Simulation summary

HSE06 predicts that monoclinic potassium cadmium titanium chloride (KCdTiCl₆) [C2/c, No. 15] has a maximum absolute local magnetic moment on Ti (atomic-sphere integration) of 0.83 μ_B.

HSE06 predicts that rhombohedral sodium cerium bromide (NaCe₃Br₈) [R3̄m, No. 166] has a maximum absolute local magnetic moment on Ce (atomic-sphere integration) of 1.24 μ_B.

HSE06 predicts that C26H16CuN4O4 [P-1] has a maximum absolute local magnetic moment on Cu (atomic-sphere integration) of 0.72 μ_B.

HSE06 gives triclinic NiV₃P₆O₂₄ [P1, No. 1] a maximum absolute local magnetic moment on Ni (atomic-sphere integration) of 0.96 μ_B.

HSE06 gives orthorhombic lithium lanthanum cobalt oxide (LiLa₄CoO₈) [Cmmm, No. 65] a maximum absolute local magnetic moment on Co (atomic-sphere integration) of 1.70 μ_B.

HSE06 gives rhombohedral magnesium cobalt manganese oxide (MgCoMn₃O₈) [R3̄m, No. 166] a maximum absolute local magnetic moment on Mn (atomic-sphere integration) of 2.70 μ_B and a maximum absolute local magnetic moment on Co (atomic-sphere integration) of 2.61 μ_B.

HSE06 gives triclinic C₃₀H₂₄CoN₈O₁₀ [P1̄, No. 2] a maximum absolute local magnetic moment on N (atomic-sphere integration) of 0.11 μ_B.